Simulation summary

Calculations on palladium diselenide in R-3m with r²SCAN+rVV10 yield a CIE 1976 lightness of 81, a CIELAB red-green coordinate a* of -2, a CIE b* of -3 and a chroma in the CIE L*a*b* colour space of 3.

Calculations on RhAl5 in I4/mcm with r2SCAN meta-GGA yield a CIE 1976 lightness of 80, a CIELAB red-green coordinate a* of -1, a CIE b* of 2 and a chroma in the CIE L*a*b* colour space of 2.

Calculations on ScHf5 in P-62m with r2SCAN meta-GGA yield a CIE 1976 lightness of 79, a CIELAB red-green coordinate a* of -6, a CIE b* of 1 and a chroma in the CIE L*a*b* colour space of 6.

Calculations on ordered AuSn0.5Ge0.5 in R-3m with r2SCAN meta-GGA yield a CIE 1976 lightness of 92, a CIELAB red-green coordinate a* of 0.00, a CIE b* of -2 and a chroma in the CIE L*a*b* colour space of 2.

Calculations on CaCu5-type YFe5 with r2SCAN meta-GGA yield a CIE 1976 lightness of 78, a CIELAB red-green coordinate a* of 1, a CIE b* of 2 and a chroma in the CIE L*a*b* colour space of 2.

Calculations on TbPo in Fm-3m with r²SCAN+rVV10 yield a CIE 1976 lightness of 53, a CIELAB red-green coordinate a* of 23, a CIE b* of 1 and a chroma in the CIE L*a*b* colour space of 24.

Calculations on Dy2Rh3Ge5 in Ibam with r2SCAN meta-GGA yield a CIE 1976 lightness of 72, a CIELAB red-green coordinate a* of 0.00, a CIE b* of 1 and a chroma in the CIE L*a*b* colour space of 1.

With r2SCAN meta-GGA, we obtain for ScHf2Rh in Immm a CIE 1976 lightness of 79, a CIELAB red-green coordinate a* of 0.00, a CIE b* of 6 and a chroma in the CIE L*a*b* colour space of 6.

Calculations on ordered VW0.2Mo0.8 in P4/mmm with r2SCAN meta-GGA yield a CIE 1976 lightness of 81, a CIELAB red-green coordinate a* of -2, a CIE b* of 2 and a chroma in the CIE L*a*b* colour space of 3.

With r2SCAN meta-GGA, we obtain for ordered Mg1.5Zn0.5Ga in Ibam a CIE 1976 lightness of 89, a CIELAB red-green coordinate a* of -3, a CIE b* of -3 and a chroma in the CIE L*a*b* colour space of 4.

With r2SCAN meta-GGA, we obtain for RhPd2PtGe2 in Pmc21 a CIE 1976 lightness of 77, a CIELAB red-green coordinate a* of 1, a CIE b* of 3 and a chroma in the CIE L*a*b* colour space of 3.

Calculations on V6CoNi in Pm-3 with r2SCAN meta-GGA yield a CIE 1976 lightness of 87, a CIELAB red-green coordinate a* of -1, a CIE b* of 6 and a chroma in the CIE L*a*b* colour space of 6.

Calculations on MgSb3 in Cmcm with r²SCAN+rVV10 yield a CIE 1976 lightness of 84, a CIELAB red-green coordinate a* of 0.00, a CIE b* of 5 and a chroma in the CIE L*a*b* colour space of 5.

Calculations on CaCu4Ge2 in R-3m with r2SCAN meta-GGA yield a CIE 1976 lightness of 83, a CIELAB red-green coordinate a* of -6, a CIE b* of 27 and a chroma in the CIE L*a*b* colour space of 27.

Calculations on Ca2RhZn3 in R-3m with r2SCAN meta-GGA yield a CIE 1976 lightness of 82, a CIELAB red-green coordinate a* of 0.00, a CIE b* of 4 and a chroma in the CIE L*a*b* colour space of 4.

Calculations on LaYNiCu in F-43m with r2SCAN meta-GGA yield a CIE 1976 lightness of 74, a CIELAB red-green coordinate a* of -5, a CIE b* of 7 and a chroma in the CIE L*a*b* colour space of 9.

With r2SCAN meta-GGA, we obtain for CoNi6Cu2 in P-6m2 a CIE 1976 lightness of 86, a CIELAB red-green coordinate a* of -2, a CIE b* of 4 and a chroma in the CIE L*a*b* colour space of 4.

Calculations on Hf2ZrNiCu2Ga3 in Amm2 with r2SCAN meta-GGA yield a CIE 1976 lightness of 76, a CIELAB red-green coordinate a* of 2, a CIE b* of -1 and a chroma in the CIE L*a*b* colour space of 3.

Calculations on CaLa2In3 in P-3m1 with r2SCAN meta-GGA yield a CIE 1976 lightness of 84, a CIELAB red-green coordinate a* of -3, a CIE b* of 2 and a chroma in the CIE L*a*b* colour space of 4.

With r2SCAN meta-GGA, we obtain for Sr2Pt4SnAs3 in P-4m2 a CIE 1976 lightness of 74, a CIELAB red-green coordinate a* of -1, a CIE b* of 10 and a chroma in the CIE L*a*b* colour space of 10.

Calculations on HfNbMoZn in P4mm with r2SCAN meta-GGA yield a CIE 1976 lightness of 77, a CIELAB red-green coordinate a* of 2, a CIE b* of 2 and a chroma in the CIE L*a*b* colour space of 3.

Calculations on BaAg3Ga2 in C2/m with r2SCAN meta-GGA yield a CIE 1976 lightness of 85, a CIELAB red-green coordinate a* of 1, a CIE b* of 12 and a chroma in the CIE L*a*b* colour space of 12.

Calculations on ScCu2Si in Cmcm with r2SCAN meta-GGA yield a CIE 1976 lightness of 78, a CIELAB red-green coordinate a* of -2, a CIE b* of 1 and a chroma in the CIE L*a*b* colour space of 2.

With r2SCAN meta-GGA, we obtain for Mn3Co8Si5 in Pm-3m a CIE 1976 lightness of 70.

With r²SCAN+rVV10, we obtain for BaYBr4 in C2/c a CIE 1976 lightness of 35, a CIELAB red-green coordinate a* of 7, a CIE b* of 0.00 and a chroma in the CIE L*a*b* colour space of 7.

With r2SCAN meta-GGA, we obtain for Sc8C3ON3 in R-3m a CIE 1976 lightness of 64, a CIELAB red-green coordinate a* of -7, a CIE b* of 3 and a chroma in the CIE L*a*b* colour space of 8.

With r2SCAN meta-GGA, we obtain for Th2Pd2In in P4/mbm a CIE 1976 lightness of 78, a CIELAB red-green coordinate a* of -1, a CIE b* of 6 and a chroma in the CIE L*a*b* colour space of 6.

Calculations on BaPd2GaSn in P4/nmm with r2SCAN meta-GGA yield a CIE 1976 lightness of 83, a CIELAB red-green coordinate a* of -3, a CIE b* of 17 and a chroma in the CIE L*a*b* colour space of 17.

Calculations on Pd8In2As in P4/mmm with r2SCAN meta-GGA yield a CIE 1976 lightness of 84, a CIELAB red-green coordinate a* of 0.00, a CIE b* of 7 and a chroma in the CIE L*a*b* colour space of 7.

Calculations on Ca5Cd3 in P4/mmm with r2SCAN meta-GGA yield a CIE 1976 lightness of 83, a CIELAB red-green coordinate a* of 8, a CIE b* of 20 and a chroma in the CIE L*a*b* colour space of 21.

With r2SCAN meta-GGA, we obtain for Mg14GaSn in Amm2 a CIE 1976 lightness of 95, a CIELAB red-green coordinate a* of 0.00, a CIE b* of 0.00 and a chroma in the CIE L*a*b* colour space of 0.00.

Calculations on Zr5Si2Sb2 in Cmce with r2SCAN meta-GGA yield a CIE 1976 lightness of 72, a CIELAB red-green coordinate a* of 0.00, a CIE b* of 3 and a chroma in the CIE L*a*b* colour space of 3.